Computed values

Q: What does HSE06+SOC give for HgCd<sub>5</sub>O<sub>6</sub> (No. 12)?
A: The electron mass in the lightest direction is 0.15 m_e, the electron mass in the heaviest direction is 0.16 m_e, the electron density of states mass is 0.15 m_e, the effective density of conduction states at 300 K is 1.5e+18 per cm³, the hole mass is 1.2 m_e and the hole mass in the lightest direction is 0.62 m_e.